DFT results

MoYN3 (C2/c) was studied in r2SCAN, where its ρ_calc equals 5.06 g/cm^3, its energy relative to competing phases equals -63 meV per atom and its cohesive energy per atom equals 5.93 eV/atom. Within r2SCAN, MnFe2Ni9 (P-3m1) is found to have a ρ_calc of 8.78 g/cm^3, an energy relative to competing phases of -2 meV per atom, a cohesive energy per atom of 4.70 eV/atom and a density of states at the Fermi level of 0.47 per eV per atom. Cr5Mn (Cmmm) was studied in PBEsol, where its ρ_calc equals 7.891 g/cm^3, its average distance from each atom to its closest neighbor equals 2.424 Å, its lattice constant a equals 3.965 Å, its lattice parameter b equals 11.92 Å, its lattice parameter c equals 2.805 Å and its average nearest-neighbor distance at the 14-coordinate Mn site equals 2.589 Å. TaYCa2O6 (I4/m) was studied in r2SCAN, where its ρ_calc equals 5.53 g/cm^3.